First-principles data

| formula | space group | method | result |
|---|---|---|---|
| MgGaCrO4 | P4122 | r2SCAN+U | average volume of magnesium atoms by Bader partitioning 5.2 Å3; average volume of gallium atoms by Bader partitioning 6.9 Å3; average volume of chromium atoms by Bader partitioning 7.7 Å3; average volume of oxygen atoms by Bader partitioning 13.2 Å3 |
| ordered NaSe₀.₅S₁.₅ | P2₁/c, no. 14 | r²SCAN | average volume of sodium atoms by Bader partitioning 9.6 Å3; average volume of selenium atoms by Bader partitioning 21.6 Å3; average volume of sulfur atoms by Bader partitioning 34.6 Å3 |